With DFT-r2SCAN, we obtain for Ga2Pt2PdLa (Cmmm) a width of hyperbolic range of 0.00 eV and a mean interband ε2 from 800 to 2500 nm of 29.
With DFT-r2SCAN, we obtain for Ag4IrY5 (P4/mmm) a width of hyperbolic range of 0.00 eV and a mean interband ε2 from 800 to 2500 nm of 24.
With DFT-r2SCAN, we obtain for Zn3Ni2Ca (P6/mmm) a width of hyperbolic range of 0.00 eV and a mean interband ε2 from 800 to 2500 nm of 29.
With DFT-r2SCAN, we obtain for Ag4RhMg5 (P4/mmm) a width of hyperbolic range of 0.00 eV and a mean interband ε2 from 800 to 2500 nm of 32.
Calculations on RuNb6Ta (I4/mmm) with DFT-r2SCAN yield a width of hyperbolic range of 0.00 eV and a mean interband ε2 from 800 to 2500 nm of 62.
Calculations on Ga2AgSc (P4/mmm) with DFT-r2SCAN yield a width of hyperbolic range of 0.00 eV and a mean interband ε2 from 800 to 2500 nm of 27.
With DFT-r2SCAN, we obtain for Ag4SF3 (P2/c) a width of hyperbolic range of 0.39 eV and a mean interband ε2 from 800 to 2500 nm of 7.6.
With DFT-r2SCAN, we obtain for PrAl2Si2 (P-3m1) a width of hyperbolic range of 0.52 eV and a mean interband ε2 from 800 to 2500 nm of 16.